DFT results

[r²SCAN shifted to the HSE06 gap] Ag₅BiF₈ in #82: ordinary refractive index at 589 nm = 1.92, RI at 589 nm (along c) = 1.94
[r²SCAN shifted to the HSE06 gap] Sb₆O₁₃ in #44: refractive index at 589 nm for light polarized along a = 2.00, refractive index n_b at 589 nm = 2.08, RI at 589 nm (along c) = 2.00
[r²SCAN shifted to the HSE06 gap] SrGaF₅ in #19: refractive index at 589 nm for light polarized along a = 1.47, refractive index n_b at 589 nm = 1.47, RI at 589 nm (along c) = 1.48
[r²SCAN+U shifted to the HSE06 gap] Rb₂NaCrO₄ in #4: refractive index at 589 nm for light polarized at 24° to a = 1.79, refractive index n_b at 589 nm = 1.84, n at 589 nm along the indicatrix axis 27° from the crystallographic c axis = 1.84
[DFT-r2SCAN] B2 TiRu in Pm-3m (remark: doubtful: two programs disagree under PBEsol): refractive index at 589 nm = 5.712, optical extinction coefficient at a wavelength of 193 nm = 2.865
[r²SCAN+rVV10 shifted to the HSE06 gap] KCaNpBr₆ in #163: ordinary refractive index at 589 nm = 1.74, RI at 589 nm (along c) = 1.71
[r²SCAN shifted to the HSE06 gap] RbBF₄ (rubidium fluoroborate) in #63: refractive index at 589 nm for light polarized along a = 1.31, refractive index n_b at 589 nm = 1.32, RI at 589 nm (along c) = 1.31; vs measured: RbBF4 (Pnma): refractive index 1.333 (at 589 nm)
[r²SCAN+rVV10 shifted to the HSE06 gap] C16H16CuN2O10 in P-1: 589 nm refractive index along an indicatrix axis inclined at 34° to b = 1.49, refractive index at 589 nm for light polarized at 36° to a = 1.90, n at 589 nm along the indicatrix axis 20° from the crystallographic c axis = 2.28